First-principles data

Formula; Space group; Theory; Rigidity modulus [GPa]; Elastic modulus (E) [GPa]
BaRh3Ga2; P6/mmm; DFT-r2SCAN; 61; 159
Ca4YO(BO3)3; Cm; DFT-r2SCAN; 45; 119